Formula & Space group & Functional & Ratio of the lowest phonon gap's upper edge to its lower (1 if there is no gap) by r2SCAN & Zero-point energy by r2SCAN [meV per atom] & Vibrational entropy at 298 K by r2SCAN [J/(mol K)] \\
\hline
TiNbRu2 & Pm-3m & r2SCAN, harmonic & 1 & 32.6 & 125.2 \\